DFT results

crystal  space group  theory  density of states within about 0.4 eV of the Fermi energy [states/eV per atom]  G_H [GPa]  modulus of elasticity (Hill average) [GPa]  C11 [GPa]  C12 [GPa]  C13 [GPa]
HfBi2  P4/nmm  r²SCAN  0.363  34.12  89.51  115.6  82.19  41.21